First-principles data

crystal; symmetry; case; functional; remark; result; observed
Si3N4; -; (0001) film, about 7 Å thick, with As for the outermost N; HSE06@PBE; -; valence band maximum below the vacuum level 5.84 eV; -
wurtzite aluminum nitride; -; +1.2% uniaxial strain along [1-100]; PBEsol; -; "length of lattice vector a 3.140 angstrom; unit-cell edge length c 4.976 angstrom; theoretical density 3.229 g/cc; mean nearest-neighbor separation 1.896 angstrom; shortest Al–neighbor distance in the first coordination shell 1.896 angstrom; first-shell Al bond distance (max.) 1.906 angstrom"; "unstrained AlN (2H, P63mc): a = 3.114, c = 4.986 Å; unstrained AlN (point group 6mm, P63mc): density 3.26 g/cm³"
FeAcO3; #221; -; r2SCAN+U; -; "maximum local magnetic moment 3.90 μB; magnetization 0.00 T; lowest energy among non-FM spin configurations, referenced to FM -310 meV per magnetic atom"; -
CaCoH3; Pm-3m; double counting: fixed, kelvin: 600; PBEsol+DMFT at 600 K with a fixed double counting, paramagnetic; -; "E_g (DMFT, paramagnetic) 0.0 eV; DMFT mass enhancement 1/Z 2.7; γ_DMFT per f.u. 9.9 mJ/(mol K²); max. long-lived local moment m_z (DMFT, PM phase) 0.7 μB; largest instantaneous local magnetic moment along one axis from DMFT 1.40 μB"; -
EuBaCs2I6; #146; -; PBE; -; volume 57.7 Å³/atom; -
Sc2AsPO8; #119; -; optB88-vdW; -; bulk modulus 157 GPa; -
layered RhLiO2; -; -; PET-MAD-S 1.6+D3(BJ) (machine-learned potential); -; volume 9.2 Å³/atom; -
MgBaTe2; #140; -; r2SCAN+rVV10; -; enthalpy of formation -1.52 eV atom⁻¹; -
W3Re; P42/mmc; -; PBE; -; average DOS within approximately ±0.2 eV of the Fermi level 0.770 states/eV per atom; -
TiFeTe; #216; -; HSE06; -; theoretical E_gap 2.03 eV; -
ScNi2Ga; Fm-3m; -; PBEsol; without LO-TO splitting; highest phonon wavenumber at q = 0 (without LO–TO splitting) 278 cm-1; -
AcSbTe; Pnma; -; r²SCAN; -; enthalpy of formation -1.47 eV atom⁻¹; -